DFT results

Task: estimate the r2SCAN+rVV10 result for Ta2NbSe2S4 (space group Cm).
Answer: E_above_hull 12 meV per atom, E<sub>coh</sub> 5.70 eV per atom, N(E<sub>F</sub>) 0.22 per eV per atom, band-structure Sommerfeld coefficient γ<sub>band</sub> 4.68 mJ/(mol K²), ρ<sub>calc</sub> 6.61 g/cm³ and formation energy per atom including spin-orbit coupling -1.128 eV per atom

Task: estimate the DFT (r2SCAN) result for AsCuZr<sub>2</sub> (space group P2<sub>1</sub>/m, monoclinic).
Answer: E_above_hull 18 meV per atom, E<sub>coh</sub> 5.35 eV per atom, N(E<sub>F</sub>) 0.66 per eV per atom, band-structure Sommerfeld coefficient γ<sub>band</sub> 6.20 mJ/(mol K²) and ρ<sub>calc</sub> 7.39 g/cm³